Simulation summary

formula	space group	case	method	300 K drift mobility [cm²/Vs]	density-of-states-weighted mobility at 300 K [cm²/Vs]	diffusivity D (T = 300 K) [cm²/s]	τm(300 K) [fs]	acoustic-mode share of the electrical resistance to the nearest 5 per cent	conductivity effective mass at 300 K [m₀]
CuAu-ordered Ga0.5Al0.5As	No. 115	valence-band holes	PBEsol on HSE06 bands + SOC	260	120	6.7	76	20	0.51